Simulation summary

K2SrCdBi2 (space group Pmc21) by r²SCAN+rVV10 => principal component of the electric field gradient at the strontium site 1.93 ×10²¹ V/m², Sr-site field-gradient asymmetry parameter 0.04, magnitude of CQ(Sr) 14.2 MHz, maximum strontium nuclear quadrupole resonance (NQR) frequency 2.37 MHz, principal component of the electric field gradient at the cadmium site -3.97 ×10²¹ V/m², Cd-site field-gradient asymmetry parameter 0.97
MoFeNi (space group C2/m) by r²SCAN => principal component of the electric field gradient at the iron site -2.87 ×10²¹ V/m², Fe-site field-gradient asymmetry parameter 0.43, principal component of the electric field gradient at the nickel site 2.79 ×10²¹ V/m², Ni-site field-gradient asymmetry parameter 0.64, magnitude of CQ(Ni) 10.9 MHz, maximum nickel nuclear quadrupole resonance (NQR) frequency 5.83 MHz
YPd (space group Pnma) by r²SCAN => principal component of the electric field gradient at the yttrium site 4.58 ×10²¹ V/m², Y-site field-gradient asymmetry parameter 0.61, principal component of the electric field gradient at the palladium site -7.41 ×10²¹ V/m², Pd-site field-gradient asymmetry parameter 0.30, magnitude of CQ(Pd) 118 MHz, maximum palladium nuclear quadrupole resonance (NQR) frequency 34.9 MHz
YMnZn11 (space group C2/m) by r²SCAN => principal component of the electric field gradient at the yttrium site -3.70 ×10²¹ V/m², Y-site field-gradient asymmetry parameter 0.70, principal component of the electric field gradient at the manganese site 1.25 ×10²¹ V/m², Mn-site field-gradient asymmetry parameter 0.98, magnitude of CQ(Mn) 9.94 MHz, maximum manganese nuclear quadrupole resonance (NQR) frequency 2.64 MHz
La4InTe2Se (space group P2/m) by r²SCAN+rVV10 => principal component of the electric field gradient at the indium site 6.30 ×10²¹ V/m², In-site field-gradient asymmetry parameter 0.21, magnitude of CQ(In) 118 MHz, maximum indium nuclear quadrupole resonance (NQR) frequency 19.5 MHz, principal component of the electric field gradient at the selenium site -2.39 ×10²¹ V/m², Se-site field-gradient asymmetry parameter 0.43
MgAgAs (space group Pnma) by r²SCAN => principal component of the electric field gradient at the magnesium site -0.39 ×10²¹ V/m², Mg-site field-gradient asymmetry parameter 0.41, magnitude of CQ(Mg) 1.86 MHz, maximum magnesium nuclear quadrupole resonance (NQR) frequency 0.540 MHz, principal component of the electric field gradient at the silver site -2.14 ×10²¹ V/m², Ag-site field-gradient asymmetry parameter 0.25
Y3Pd2Ga4 (space group C2/m) by r²SCAN => principal component of the electric field gradient at the palladium site 2.82 ×10²¹ V/m², Pd-site field-gradient asymmetry parameter 0.32, magnitude of CQ(Pd) 44.9 MHz, maximum palladium nuclear quadrupole resonance (NQR) frequency 13.2 MHz
RbPbGaF6 (space group P312) by r²SCAN => principal component of the electric field gradient at the rubidium site -1.13 ×10²¹ V/m², Rb-site field-gradient asymmetry parameter 0.00, magnitude of CQ(Rb) 3.66 MHz, maximum rubidium nuclear quadrupole resonance (NQR) frequency 1.83 MHz, principal component of the electric field gradient at the lead site 18.4 ×10²¹ V/m², Pb-site field-gradient asymmetry parameter 0.00
Ni6Zn5Si (space group Immm) by r²SCAN => principal component of the electric field gradient at the silicon site -0.92 ×10²¹ V/m², Si-site field-gradient asymmetry parameter 0.51
La3Pt3Ge (space group C2/m) by r²SCAN => principal component of the electric field gradient at the germanium site 9.66 ×10²¹ V/m², Ge-site field-gradient asymmetry parameter 0.28, magnitude of CQ(Ge) 45.8 MHz, maximum germanium nuclear quadrupole resonance (NQR) frequency 7.58 MHz
HgSnGeO5 (space group C2/c) by r²SCAN => principal component of the electric field gradient at the tin site -6.93 ×10²¹ V/m², Sn-site field-gradient asymmetry parameter 0.47, principal component of the electric field gradient at the germanium site 3.35 ×10²¹ V/m², Ge-site field-gradient asymmetry parameter 0.66, magnitude of CQ(Ge) 15.9 MHz, maximum germanium nuclear quadrupole resonance (NQR) frequency 2.55 MHz
MnNiGe (space group P-62m) by r²SCAN => principal component of the electric field gradient at the manganese site -0.33 ×10²¹ V/m², Mn-site field-gradient asymmetry parameter 0.82, magnitude of CQ(Mn) 2.62 MHz, maximum manganese nuclear quadrupole resonance (NQR) frequency 0.714 MHz, principal component of the electric field gradient at the nickel site 0.88 ×10²¹ V/m², Ni-site field-gradient asymmetry parameter 0.22
LaAu6Ga4 (space group P-6m2) by r²SCAN => principal component of the electric field gradient at the lanthanum site -5.59 ×10²¹ V/m², La-site field-gradient asymmetry parameter 0.00, magnitude of CQ(La) 27.9 MHz, maximum lanthanum nuclear quadrupole resonance (NQR) frequency 5.97 MHz
Ni5Rh2Zn (space group Fmmm) by r²SCAN => principal component of the electric field gradient at the rhodium site 1.23 ×10²¹ V/m², Rh-site field-gradient asymmetry parameter 0.59, principal component of the electric field gradient at the zinc site 1.29 ×10²¹ V/m², Zn-site field-gradient asymmetry parameter 0.92, magnitude of CQ(Zn) 3.79 MHz, maximum zinc nuclear quadrupole resonance (NQR) frequency 1.02 MHz
Pt9Cu2In (space group P4/mmm) by r²SCAN => principal component of the electric field gradient at the copper site -0.24 ×10²¹ V/m², Cu-site field-gradient asymmetry parameter 0.00, magnitude of CQ(Cu) 1.25 MHz, maximum copper nuclear quadrupole resonance (NQR) frequency 0.626 MHz, principal component of the electric field gradient at the indium site 0.58 ×10²¹ V/m², In-site field-gradient asymmetry parameter 0.00
Y2Cr4Ga3C3 (space group C2/c) by r²SCAN => principal component of the electric field gradient at the yttrium site -2.57 ×10²¹ V/m², Y-site field-gradient asymmetry parameter 0.99
Fe3RhPt4 (space group Pmma) by r²SCAN => principal component of the electric field gradient at the rhodium site -3.22 ×10²¹ V/m², Rh-site field-gradient asymmetry parameter 0.47
BaCa2Zn3 (space group P4/mmm) by r²SCAN => principal component of the electric field gradient at the barium site -8.52 ×10²¹ V/m², Ba-site field-gradient asymmetry parameter 0.00, magnitude of CQ(Ba) 48.6 MHz, maximum barium nuclear quadrupole resonance (NQR) frequency 24.3 MHz, principal component of the electric field gradient at the calcium site 1.39 ×10²¹ V/m², Ca-site field-gradient asymmetry parameter 0.00
Ce5AgSn3 (space group P63/mcm) by r²SCAN => principal component of the electric field gradient at the silver site -1.68 ×10²¹ V/m², Ag-site field-gradient asymmetry parameter 0.00
CsAsS2 (space group C2/c) by r²SCAN+rVV10 => principal component of the electric field gradient at the cesium site -7.66 ×10²¹ V/m², Cs-site field-gradient asymmetry parameter 0.85, magnitude of CQ(Cs) 0.635 MHz, maximum cesium nuclear quadrupole resonance (NQR) frequency 0.126 MHz, principal component of the electric field gradient at the arsenic site -17.6 ×10²¹ V/m², As-site field-gradient asymmetry parameter 0.83
CsAg2ZrCl8 (space group P-1) by r²SCAN+rVV10 => principal component of the electric field gradient at the zirconium site -3.43 ×10²¹ V/m², Zr-site field-gradient asymmetry parameter 0.22, magnitude of CQ(Zr) 14.6 MHz, maximum zirconium nuclear quadrupole resonance (NQR) frequency 4.34 MHz
Fr2MnBr4 (space group P21/m) by r²SCAN+U+rVV10 => principal component of the electric field gradient at the manganese site 1.32 ×10²¹ V/m², Mn-site field-gradient asymmetry parameter 0.61, magnitude of CQ(Mn) 10.5 MHz, maximum manganese nuclear quadrupole resonance (NQR) frequency 2.97 MHz
Mn2NiGaC (space group P4/mmm) by r²SCAN => principal component of the electric field gradient at the carbon site 0.60 ×10²¹ V/m², C-site field-gradient asymmetry parameter 0.00
CaWO4 (space group P21/c) by r²SCAN => principal component of the electric field gradient at the calcium site 5.78 ×10²¹ V/m², Ca-site field-gradient asymmetry parameter 0.59, magnitude of CQ(Ca) 5.70 MHz, maximum calcium nuclear quadrupole resonance (NQR) frequency 1.18 MHz, principal component of the electric field gradient at the tungsten site -56.8 ×10²¹ V/m², W-site field-gradient asymmetry parameter 0.28